Q: What does r²SCAN give for Au<sub>3</sub>MnPd<sub>4</sub> [I4/mmm]?
A: The site moments (Mn) is 4.24 μB and the site moments (Pd) is 0.10 μB.

Q: What does GGA-PBEsol give for Au2B2CU [I4/mmm]?
A: The density is 13.88 g/cm³, the mean distance to the nearest neighbour is 1.945 Å, the lattice constant a is 3.763 Å, the lattice constant c is 11.25 Å and the mean distance from the Au site to its 4 nearest neighbours is 2.318 Å.

Task: estimate the HSE result for O<sub>11</sub>Sr<sub>4</sub>Ti<sub>4</sub> [Amm2].
Answer: magnetic moment 0.09 μB/atom

Task: estimate the r²SCAN result for the neutral Ni vacancy in NiPd<sub>2</sub>Tc<sub>3</sub> [P6<sub>3</sub>/mmc] (μ_Ni at the Ni-rich limit).
Answer: formation energy 2.41 eV